| crystal | symmetry | method | compression modulus [GPa] |
|---|---|---|---|
| C3 Ge3 Pb2 | Fmm2, No. 42 | DFT-PBEsol | 101 |